Computed values

trigonal K₅ZnAs₂Br [P3m1] by r2SCAN -> total magnetic moment per formula unit 0.00 μB
tetragonal ZrMoGe (zirconium molybdenum germanide) [I4/mmm] by r2SCAN -> total magnetic moment per formula unit 0.00 μB
rhombohedral HgRhF₆ (mercury rhodium fluoride) [R3̄] by r²SCAN+rVV10 (remark: other calculations of this phase find no net moment) -> total magnetic moment per formula unit 1.00 μB
tetragonal CuCo₃ intermetallic [P4/mmm] by WC (remark: another spin order may be lower) -> total magnetic moment per formula unit 4.69 μB
half-Heusler TiCoSn by PBEsol -> total magnetic moment per formula unit 0.7 μB
cubic Hg₃Cd intermetallic [Fm3̄m] by r2SCAN -> total magnetic moment per formula unit 0.00 μB
rhombohedral BeCr₂TiO₆ (beryllium chromium titanium oxide) [R3] by r²SCAN+U -> total magnetic moment per formula unit 0.00 μB
tetragonal Ag₂MgSiS₄ [I4̄2m] by r2SCAN -> total magnetic moment per formula unit 0.00 μB
trigonal BaOsRuO₆ (barium osmium ruthenium oxide) [P312] by r2SCAN (remark: doubtful) -> total magnetic moment per formula unit 0.00 μB
monoclinic Pd₆MnNiS₈ (palladium manganese nickel sulfide) [P2/m] by BEEF-vdW (remark: another spin order may be lower) -> total magnetic moment per formula unit 3.71 μB
tetragonal Pt₈In intermetallic [I4/mmm] by r2SCAN -> total magnetic moment per formula unit 0.00 μB
tetragonal ScNi₄B₂ (scandium nickel boride) [P4₂/mnm] by r2SCAN -> total magnetic moment per formula unit 0.00 μB
rhombohedral AgNO₃ [R3c] by r2SCAN -> total magnetic moment per formula unit 0.00 μB
cubic Zr₄Pt₂N (zirconium platinum nitride) [Fd3̄m] by r2SCAN -> total magnetic moment per formula unit 0.00 μB
Cs2TcIBr5 [I4mm] by r²SCAN+rVV10 -> total magnetic moment per formula unit 0.00 μB
Zr2SnO6 [P-1] by r²SCAN+rVV10 -> total magnetic moment per formula unit 0.00 μB
monoclinic Zr₆ON₅ [C2/m] by r2SCAN -> total magnetic moment per formula unit 0.00 μB
hexagonal TlTaW₂Se₆ (thallium tantalum tungsten selenide) [P6̄2m] by r²SCAN+rVV10 -> total magnetic moment per formula unit 0.00 μB
NbMn2Pt [P4/mmm] by r2SCAN -> total magnetic moment per formula unit 5.0 μB
rhombohedral GaTe (gallium telluride) [R3̄m] by HSE06+D3 -> total magnetic moment per formula unit 0.00 μB
γ-TiAl [P4/mmm] by PBE0 (remark: in its own antiferromagnetic order) -> total magnetic moment per formula unit 0.00 μB
orthorhombic CuSiO₃ [Pmma] by r²SCAN+rVV10 (remark: not the ground state) -> total magnetic moment per formula unit 1.0 μB
trigonal CaSnTe₂ (calcium tin telluride) [P3̄m1] by HSE06+D3 -> total magnetic moment per formula unit 0.00 μB
trigonal K₃AgCu₂F₉ (potassium silver copper fluoride) [P3̄m1] by r2SCAN -> total magnetic moment per formula unit 0.00 μB
trigonal BaTa₂O₆ (barium tantalum oxide) [P3̄1m] by r²SCAN0 -> total magnetic moment per formula unit 0.00 μB
orthorhombic Rh₅Ga₂Si (rhodium gallium silicide) [Pbam] by r2SCAN -> total magnetic moment per formula unit 0.00 μB
ScSbSe3 [P21/m] by r²SCAN+rVV10 -> total magnetic moment per formula unit 0.00 μB
monoclinic Ba₃RhO₆ (barium rhodium oxide) [C2/m] by r2SCAN (remark: not the ground state) -> total magnetic moment per formula unit 3.0 μB
rhombohedral NaCa₃RuO₆ (sodium calcium ruthenium oxide) [R3̄c] by r2SCAN -> total magnetic moment per formula unit 0.00 μB
U3O8 [Ama2] by r²SCAN+U -> total magnetic moment per formula unit 0.00 μB
hexagonal ErCuPb intermetallic [P6₃mc] by PBEsol+SOC (remark: other calculations of this phase find no net moment) -> total magnetic moment per formula unit 2.47 μB
monoclinic TiRhCl₆ (titanium rhodium chloride) [C2] by PBE+D3(BJ) (remark: other calculations of this phase find no net moment) -> total magnetic moment per formula unit 1.00 μB